[PBEsol] Ti4C3 [R-3m]: unit cell volume (hexagonal axes, 21 atoms) = 259.5 Å³, volume per atom = 12.36 Å³